Calculated properties

1. CdGa₄O₄ (space group P2₁/c, no. 14): r²SCAN formation energy -1.49 eV per atom
2. NbMoCN (space group R3m, no. 160), at 2.5 GPa: r²SCAN wavenumber of the lowest-lying optical phonon at the Brillouin zone centre (negative if imaginary) 163.8 cm⁻¹
3. AsF3 (space group Pna21), at 1.5 GPa: HSE06+D3(BJ) computed bandgap energy 6.68 eV
4. HgZnSSe (space group P63mc): Stillinger-Weber (force field) elastic tensor component C44 25.63 GPa, Poisson's ratio (Hill) 0.323, polycrystalline P-wave velocity 4.077 km/s, vt (polycrystal) 2.083 km/s, elastic-constant Debye temperature TD 240.8 K